hexagonal LiAl5 (space group P6/mmm); r2SCAN+rVV10; unit cell volume 112.2 Å³; number of formula units Z 1
orthorhombic Ca2ZnO3 (space group Immm); GGA-PBEsol; unit cell volume 148.3 Å³; number of atoms in the cell 12